Simulation summary

Calculations on LiTi2S4 (P3m1) with r²SCAN+rVV10 yield an energy barrier for interlayer sliding of 1.05 meV/Å² and an energy barrier for interlayer sliding at the more resistant gap if two exist of 1.05 meV/Å².

Calculations on 1T-TiS₂ with vdW-DF-cx yield an energy barrier for interlayer sliding of 4.67 meV/Å².